Computed values

Compound & Symmetry & Case & Theory & Remark & Result \\
\hline
tetragonal AgAu$_{2}$Sr$_{2}$ & P4/mbm & - & r2SCAN & - & V/N 27.1 A^3/atom \\
orthorhombic MnS$_{4}$Sb$_{2}$ & - & - & r2SCAN & - & elastic stiffness C44 19.6 GPa; elastic stiffness C55 16.7 GPa; elastic stiffness C66 32.4 GPa \\
monoclinic F$_{7}$SnY & P2$_{1}$ & (100) slab, outermost layer F, subsurface F and F & r2SCAN & - & perpendicular relaxation of the outermost fluorine atoms away from the slab's central plane 0.06 Å \\
orthorhombic RhSmZn & Pnma & - & r2SCAN & - & shear modulus 30.9 GPa; elastic modulus 84.2 GPa; Poisson ratio 0.37; crystallographic density D$_{x}$ 9.14 g/cm³; bulk modulus under hydrostatic loading 104 GPa; universal anisotropic index 0.62 \\
UAl3C3 & P63/mmc & - & r2SCAN & metallic, and in good metals electrons carry most of the heat & Pugh ratio (K/G) 1.29; longitudinal sound velocity 7.17 km s⁻¹; v$_{t}$ 4.42 km s⁻¹; mean sound speed 4.88 km s⁻¹; Debye characteristic temperature 626 K; minimum phonon thermal conductivity 1.7 W m-1 K-1 \\
tetragonal MgO$_{12}$Sr$_{4}$V$_{3}$ & I4/mmm & - & r2SCAN+U & - & formation enthalpy -2.95 eV/atom \\
Mn2IrPd5 & P4/mmm & double counting: fixed, bands: r2scan, kelvin: 600 & r2SCAN+DMFT at 600 K with a fixed double counting, paramagnetic & - & DMFT spectral gap in the paramagnetic state 0.0 eV; largest long-lived local moment along one axis in paramagnetic DMFT 4.08 μ_B; maximum DMFT instantaneous local moment √⟨m_z²⟩ 4.16 μ_B \\
monoclinic AlB$_{2}$GaP$_{4}$ & Cm & (010) slab, film 8.7 angstroms in thickness & PBEsol & - & surface energy per unit area 1.01 J/m2 \\
cubic Ba$_{2}$O$_{6}$RuZn & Fm$\bar{3}$m & - & r2SCAN & - & reflection dip wavelength λ$_{dip}$ 510 nm; reflectivity at the dip wavelength 21 % \\
monoclinic BiCs$_{3}$Te$_{6}$Y$_{2}$ & C2/m & - & r2SCAN+rVV10 & - & energy above the convex hull 4 meV/atom; atomization energy per atom 3.74 eV/atom; crystallographic density D$_{x}$ 5.44 g/cm³; energy of formation including the spin-orbit interaction -1.332 eV/atom \\
Ni4CoFeS8 & F-43m & - & r2SCAN & - & average net Bader charge per Ni atom 0.78 e; average net Bader charge per Co atom 0.83 e; average net Bader charge per Fe atom 1.07 e; average net Bader charge per S atom -0.63 e \\
monoclinic BaCl$_{2}$H & P2/m & - & r2SCAN & doubtful & orientationally averaged effective hole mass (harmonic average) 1.395 m_0 \\
tetragonal AuGa$_{5}$Te$_{8}$ & P$\bar{4}$2m & point defect Bi$_\text{Te}$ (next to 1 Au and 2 Ga), x_Bi = 3.12% & r2SCAN & - & theoretical highest occupied to lowest unoccupied eigenvalue gap 0.000 eV \\
La$_{2}$Hf$_{2}$O$_{7}$ glass & - & point defect In$_\text{Hf}$, ⟨…⟩ over sites & HSE06 & this method failed its lab check; a learned potential made the glass & defect U_eff, charge state -2 -1.31 eV \\
Si-Ge-Al-O glass (cation ratio Si:Ge:Al = 77:18:5) & - & - & r2SCAN+rVV10 & a learned potential made the glass & dens. 2.542 g/cm³; Young's modulus E 67.832 GPa; mean number of nearest neighbours around a cation 4.020; average bond length d$_{avg}$ 1.650 Å; energy of formation -2.746 eV/atom \\
hexagonal TaTi$_{2}$ & P6/mmm & - & r2SCAN & - & mean ε2 over 800–2500 nm (interband only, no Drude term) 36 \\
triclinic C$_{12}$H$_{4}$F$_{4}$Cl$_{2}$O$_{2}$ & P$\bar{1}$ & - & r2SCAN+D3(BJ) & - & theoretical energy gap 1.36 eV \\
trigonal IrNaS$_{2}$ & P$\bar{3}$m1 & - & RPA@r2SCAN & - & formation enthalpy -0.89 eV/atom \\
hexagonal LiAsF$_{6}$·3H$_{2}$O & P6$_{3}$mc & - & r2SCAN+rVV10 & without LO-TO splitting & maximum zone-center phonon frequency (no LO-TO splitting) 3805 cm-1 \\
rhombohedral Ba$_{2}$GaInPt$_{6}$ & R$\bar{3}$m & - & r2SCAN & - & worst-axis resistivity scaling figure of merit ρ$_{0}$ × λ 143 ×10⁻¹⁶ Ω m² \\
orthorhombic CuRb$_{2}$TaTe$_{4}$ & Fddd & - & r2SCAN+rVV10 & - & formation enthalpy -0.74 eV/atom \\
Hg$_{4}$ZnSSeTe$_{3}$ & Cm & - & r2SCAN & - & V/N 30.5 A^3/atom \\
monoclinic CsEuS$_{4}$V & P2$_{1}$/m & - & r2SCAN+rVV10 & - & number of 5p electrons per cesium atom in filled states 6.0; cesium 5p band centre (filled states only, valence band top at zero) -8.79 eV; number of 5d electrons per europium atom in filled states 1.5; number of 4f electrons per europium atom in filled states 6.8; europium 4f band centre (filled states only, valence band top at zero) -0.15 eV; number of 3d electrons per vanadium atom in filled states 3.7 \\
AuCu on InAs(001) & - & - & r2SCAN & - & interface energy 0.53 J/m2 \\